With GGA-PBE, we obtain for O4PbSi in Cmmm a cell volume V of 135.3 Å³ and a number of atoms in the cell of 12.
Calculations on F6FeNi2 in P21/c with r2SCAN+U yield a cell volume V (18 atoms) of 206.6 Å³ and a volume per atom of 11.48 Å³.
Calculations on GaHf2 in I4/mcm with GGA-PBE yield a cell volume V of 238.6 Å³ and a number of formula units Z of 4.
Calculations on B6Ni8Y3 in Fmmm with GGA-PBE yield a cell volume V of 760.2 Å³, a number of atoms in the cell of 68 and a volume per atom of 11.18 Å³.
With r²SCAN, we obtain for F6Na2Zr in P-1 a cell volume V (Z = 2) of 239.4 Å³.
With r2SCAN+D4, we obtain for C10H24P2O4 in C2/m a cell volume V (80 atoms) of 750.4 Å³.
Calculations on HfNb5Ta4 in P4/mmm with PET-OMAD-S (machine-learned potential) yield a cell volume V (10 atoms) of 179.3 Å³.
With r2SCAN+D3(BJ), we obtain for C2N2Te3 in Pnma a cell volume V of 715.5 Å³ and a number of formula units Z of 4.
With MACE-MPA-0 (machine-learned potential), we obtain for F6MnTi in Fm-3m a cell volume V of 522.7 Å³ and a number of formula units Z of 4.
With GGA-PBEsol, we obtain for AlIn3N4 in Pc a cell volume V of 224.0 Å³, a number of atoms in the cell of 16 and a volume per atom of 14.00 Å³.
With HSE06, we obtain for C4NbSiTa2 in P3m1 a cell volume V of 104.2 Å³ and a number of formula units Z of 1.
With LDA, we obtain for Ga2InO6Sc in R3 a cell volume V (hexagonal axes, 30 atoms) of 316.1 Å³.
With GGA-PBE, we obtain for AlC2Zr in P4/mmm a cell volume V of 47.13 Å³ and a number of formula units Z of 1.
Calculations on K2CoV2O7 in P-421m with r2SCAN+U yield a cell volume V of 398.6 Å³ and a number of formula units Z of 2.
Calculations on Cd3Cu2FeO6 in C2/m with r²SCAN yield a cell volume V (24 atoms) of 277.9 Å³.
With GGA-PBEsol, we obtain for S4Sn3Zn in R-3m a cell volume V (hexagonal axes) of 518.5 Å³ and a number of formula units Z of 3.
Calculations on AlBNP in P3m1 with PET-OMat-S (machine-learned potential) yield a cell volume V of 46.60 Å³ and a number of atoms in the cell of 4.
With r2SCAN+U, we obtain for AgGdO4Ti in Pnma a cell volume V of 422.2 Å³ and a number of atoms in the cell of 28.
Calculations on monoclinic Ga2S3 in Cc with HSE06 yield a cell volume V of 443.5 Å³ and a number of formula units Z of 4.
Calculations on LiAgScAlSe4 in Ama2 with r²SCAN yield a cell volume V of 816.7 Å³ and a number of formula units Z of 4.
Calculations on CO2V6 in P-31m with MACE-MPA-0 (machine-learned potential) yield a cell volume V of 119.4 Å³ and a number of atoms in the cell of 9.
Calculations on Ca2O10Sb2U in C2/m with SevenNet-0 (machine-learned potential) yield a cell volume V of 440.0 Å³, a number of formula units Z of 2 and a volume per atom of 14.67 Å³.
With LDA, we obtain for I6PbZn2 in R3m a cell volume V (hexagonal axes, Z = 3) of 869.5 Å³ and a volume per atom of 32.20 Å³.
With SevenNet-l3i5 (machine-learned potential), we obtain for Al2GaN3 in Immm a cell volume V of 106.2 Å³ and a number of atoms in the cell of 12.